Formula & Space group & System & Functional & Remark & Result \\
\hline
Bi2O2Se & I4/mmm, No. 139 & Bi(4f7/2) photoemission peak & hybrid DFT (HSE06) & - & electron binding energy with the valence band edge E_v taken as zero 156.41 eV \\
Ag2CdSiSe2S2 & C2, No. 5 & Ag vacancy diffusion, ion charge: 1, path: the easiest & r²SCAN on a learned potential's paths & - & E_m 0.40 eV \\
α-quartz SiO2 & P3221 & As on Si's site next to a vacancy of Si & PBE0 & As_Si–v_Si(+1) may not be converged & E_b (As_Si^1+ + Vac_Si^0 -> (As_Si-Vac_Si)^1+, energy cost of separating the pair) 0.89 eV \\
Cu2InScSe3S & P1, No. 1 & - & hybrid DFT (HSE06) & - & calculated density 4.833 g/cm³; mean nearest-neighbor separation 2.414 Å; lattice parameter along the a axis 5.695 Å; length of lattice vector b 5.767 Å; lattice constant c 7.069 Å; mean bond length between the Sc site and its 4 nearest neighbours 2.550 Å \\
Mn3Be & I4/mmm & double counting: fixed, bands: r2scan, kelvin: 600 & r²SCAN+DMFT at 600 K with a fixed double counting & - & share of the density of states projected onto magnetic ions at the poorer gap edge in dynamical mean-field theory (0 if there is no gap or a wide band sets it) 0.00 % \\
vacancy-ordered double perovskite Rb2TeBr6 & Fm-3m, No. 225 & - & r²SCAN+rVV10 & - & B/G 1.94; longitudinal wave velocity 2.59 km s⁻¹; sound velocity v_T (shear mode) 1.43 km s⁻¹; mean sound speed 1.60 km s⁻¹; Debye temperature T_D 147 K; minimum lattice thermal conductivity 0.29 W/(m K) \\
Mg4Cu4Sn3Sb & P-43m, No. 215 & - & DFT (PBEsol) & - & electronic DOS in a window of about ±0.4 eV centered on the Fermi energy 0.262 states/eV per atom; modulus of rigidity (Hill average) 39.25 GPa; VRH-averaged elastic modulus E 99.93 GPa; largest normal-mode wavenumber at the simulation cell's Brillouin-zone center 244.9 cm-1; Poisson's ratio (Voigt–Reuss–Hill average) 0.273; longitudinal acoustic velocity (polycrystalline average) 4.609 km s⁻¹ \\
K3YNb2O8 & P-3m1, No. 164 & - & MACE-MPA-0 (machine-learned potential) & without LO-TO splitting & highest optical phonon frequency at Γ 860 cm-1 \\
Au4GeSb3 & Pm-3m, No. 221 & neutral Ge-on-Au antisite (next to 6 Sb), 32-atom cell, from the pure elements & hybrid DFT (HSE06) & doubtful: it includes the strain energy of another functional's geometry & E_form 0.23 eV \\
SrMgNiF6 & P-31c, No. 163 & at 300 K & r²SCAN+U & - & cubic anharmonic force as a percentage of the harmonic force at classical thermal displacements 21; 100 × τ_4ph⁻¹/τ_total⁻¹ for heat-carrying modes 8; wave-like tunneling share of κ_L in percent 9 \\
Ta3AlC2(0001) grown on Sn(110), fit 2 & - & - & r²SCAN+rVV10 & - & work of separation (WoS) 3.07 J/m²; d_min (film–substrate) 2.85 Å; contact potential V_c 0.500 eV \\
Ca3ZnGe5O14 & P321, No. 150 & - & DFT (r2SCAN) & signs depend on the cell's orientation & ionic Pockels tensor component r11^ion 2.55 pm/V; ionic Pockels tensor component r41^ion -1.89 pm/V \\